- Na3B5O9·H2O in Pca21: r²SCAN + spin-orbit coupling spin splitting of the valence band 0.00 meV, spin-splitting energy ΔE (CB) 0.00 meV
- Li2CaSiO4 (lithium calcium orthosilicate) in I-42m: r²SCAN + spin-orbit coupling spin splitting of the valence band 0.00 meV, spin-splitting energy ΔE (CB) 0.00 meV
- K2AuBi in Cmcm: r²SCAN + spin-orbit coupling spin splitting of the valence band 0.00 meV, valence-band spin-splitting strength α_v 0.00 eV Å, spin-splitting energy ΔE (CB) 0.00 meV, conduction band spin splitting parameter α_c 0.00 eV Å
- Cu2ZnGeSe2S2 in Pmn21: r²SCAN + spin-orbit coupling spin splitting of the valence band 2 meV, valence-band spin-splitting strength α_v 0.19 eV Å, spin-splitting energy ΔE (CB) 3 meV, conduction band spin splitting parameter α_c 0.33 eV Å
- C18H14N2O4Zn in C2/c: r²SCAN + spin-orbit coupling spin splitting of the valence band 0.00 meV, valence-band spin-splitting strength α_v 0.00 eV Å, spin-splitting energy ΔE (CB) 0.00 meV, conduction band spin splitting parameter α_c 0.00 eV Å
- RbCa(CO3)F in P-62m: r²SCAN + spin-orbit coupling spin splitting of the valence band 0.00 meV, spin-splitting energy ΔE (CB) 0.00 meV
- Rb2SbBr5 in I4mm: r²SCAN + spin-orbit coupling spin splitting of the valence band 8 meV, valence-band spin-splitting strength α_v 0.13 eV Å, spin-splitting energy ΔE (CB) 10 meV, conduction band spin splitting parameter α_c 0.16 eV Å
- KAcPdO3 in C2/m: r²SCAN + spin-orbit coupling spin splitting of the valence band 0.00 meV, valence-band spin-splitting strength α_v 0.00 eV Å, spin-splitting energy ΔE (CB) 0.00 meV, conduction band spin splitting parameter α_c 0.00 eV Å
- Sr2NbN3 in C2/c: r²SCAN + spin-orbit coupling spin splitting of the valence band 0.00 meV, valence-band spin-splitting strength α_v 0.00 eV Å, spin-splitting energy ΔE (CB) 0.00 meV, conduction band spin splitting parameter α_c 0.00 eV Å
- PaNBr in R-3m: r²SCAN + spin-orbit coupling spin splitting of the valence band 0.00 meV, valence-band spin-splitting strength α_v 0.00 eV Å, spin-splitting energy ΔE (CB) 0.00 meV, conduction band spin splitting parameter α_c 0.00 eV Å
- C9H11NO3S in P21/m: r²SCAN + spin-orbit coupling spin splitting of the valence band 0.00 meV, valence-band spin-splitting strength α_v 0.00 eV Å, spin-splitting energy ΔE (CB) 0.00 meV, conduction band spin splitting parameter α_c 0.00 eV Å
- PbBi6Te10 in R-3m: r²SCAN + spin-orbit coupling spin splitting of the valence band 0.00 meV, valence-band spin-splitting strength α_v 0.00 eV Å, spin-splitting energy ΔE (CB) 0.00 meV, conduction band spin splitting parameter α_c 0.00 eV Å
- CsAlP2SeS6 in C2: r²SCAN + spin-orbit coupling spin splitting of the valence band 33 meV, spin-splitting energy ΔE (CB) 7 meV
- MgZrNi2Sb2 in I-42d: r²SCAN + spin-orbit coupling spin splitting of the valence band 5 meV, valence-band spin-splitting strength α_v 0.24 eV Å, spin-splitting energy ΔE (CB) 3 meV, conduction band spin splitting parameter α_c 0.13 eV Å
- C30H36N2O2 in P-1: r²SCAN + spin-orbit coupling spin splitting of the valence band 0.00 meV, valence-band spin-splitting strength α_v 0.00 eV Å, spin-splitting energy ΔE (CB) 0.00 meV, conduction band spin splitting parameter α_c 0.00 eV Å
- Ca2SnGeN4 in Pmn21: r²SCAN + spin-orbit coupling spin splitting of the valence band 6 meV, spin-splitting energy ΔE (CB) 0.00 meV, conduction band spin splitting parameter α_c 0.06 eV Å
- CsScF4 in Cmcm: r²SCAN + spin-orbit coupling spin splitting of the valence band 0.00 meV, valence-band spin-splitting strength α_v 0.00 eV Å, spin-splitting energy ΔE (CB) 0.00 meV, conduction band spin splitting parameter α_c 0.00 eV Å
- Pb(OH)2 (lead dihydroxide) in Cm: r²SCAN + spin-orbit coupling spin splitting of the valence band 8 meV, spin-splitting energy ΔE (CB) 52 meV
- PdSe2 (palladium diselenide) in P21/c: r²SCAN + spin-orbit coupling spin splitting of the valence band 0.00 meV, valence-band spin-splitting strength α_v 0.00 eV Å, spin-splitting energy ΔE (CB) 0.00 meV, conduction band spin splitting parameter α_c 0.00 eV Å
- RbCeAuSe3 in Cmcm: r²SCAN + spin-orbit coupling spin splitting of the valence band 0.00 meV, valence-band spin-splitting strength α_v 0.00 eV Å, spin-splitting energy ΔE (CB) 0.00 meV, conduction band spin splitting parameter α_c 0.00 eV Å
- C4H3ClO4 in P21/c: r²SCAN + spin-orbit coupling spin splitting of the valence band 0.00 meV, valence-band spin-splitting strength α_v 0.00 eV Å, spin-splitting energy ΔE (CB) 0.00 meV, conduction band spin splitting parameter α_c 0.00 eV Å
- La4Bi2O9 in P1: r²SCAN + spin-orbit coupling spin splitting of the valence band 15 meV, valence-band spin-splitting strength α_v 0.14 eV Å, spin-splitting energy ΔE (CB) 71 meV
- Au2B2SeS3 in C2: r²SCAN + spin-orbit coupling spin splitting of the valence band 190 meV, spin-splitting energy ΔE (CB) 10 meV, conduction band spin splitting parameter α_c 0.38 eV Å
- SrMgB12 in P4/mmm: r²SCAN + spin-orbit coupling spin splitting of the valence band 0.00 meV, valence-band spin-splitting strength α_v 0.00 eV Å, spin-splitting energy ΔE (CB) 0.00 meV, conduction band spin splitting parameter α_c 0.00 eV Å
- CaBi2S4 in Cmcm: r²SCAN + spin-orbit coupling spin splitting of the valence band 0.00 meV, valence-band spin-splitting strength α_v 0.00 eV Å, spin-splitting energy ΔE (CB) 0.00 meV, conduction band spin splitting parameter α_c 0.00 eV Å
- proustite (silver orthothioarsenite): r²SCAN + spin-orbit coupling spin splitting of the valence band 0.00 meV, spin-splitting energy ΔE (CB) 0.00 meV, conduction band spin splitting parameter α_c 0.13 eV Å
- Na5ClF4 in C2/m: r²SCAN + spin-orbit coupling spin splitting of the valence band 0.00 meV, valence-band spin-splitting strength α_v 0.00 eV Å, spin-splitting energy ΔE (CB) 0.00 meV, conduction band spin splitting parameter α_c 0.00 eV Å
- BaBr4 in P-1: r²SCAN + spin-orbit coupling spin splitting of the valence band 0.00 meV, valence-band spin-splitting strength α_v 0.00 eV Å, spin-splitting energy ΔE (CB) 0.00 meV, conduction band spin splitting parameter α_c 0.00 eV Å
- RhAsSe in Pca21: r²SCAN + spin-orbit coupling spin splitting of the valence band 26 meV, spin-splitting energy ΔE (CB) 28 meV
- arsenopyrite-type FeSbS: r²SCAN + spin-orbit coupling spin splitting of the valence band 0.00 meV, valence-band spin-splitting strength α_v 0.00 eV Å, spin-splitting energy ΔE (CB) 0.00 meV, conduction band spin splitting parameter α_c 0.00 eV Å
- Rb3H2I3 in P-1: r²SCAN + spin-orbit coupling spin splitting of the valence band 0.00 meV, valence-band spin-splitting strength α_v 0.00 eV Å, spin-splitting energy ΔE (CB) 0.00 meV, conduction band spin splitting parameter α_c 0.00 eV Å
- TlPb2BrCl4 in C2/m: r²SCAN + spin-orbit coupling spin splitting of the valence band 0.00 meV, valence-band spin-splitting strength α_v 0.00 eV Å, spin-splitting energy ΔE (CB) 0.00 meV, conduction band spin splitting parameter α_c 0.00 eV Å